| Crystal | Space group | Functional | Conventional cell volume (14 atoms) [Å³] | Volume per atom [Å³] |
|---|---|---|---|---|
| calcium lead aluminum sulfide (CaPbAl4S8) | P422 | DFT (PBE) | 322.3 | 23.02 |